Computed values

rev-vdW-DF2 run on BiGaSe₂Te (P3m1, #156) finished: volume of the conventional unit cell = 406.0 Å³, number of atoms in the cell = 15
DFT-r2SCAN run on PbTe₂ (I4/mcm, #140) finished: unit cell volume = 405.6 Å³, number of formula units Z = 4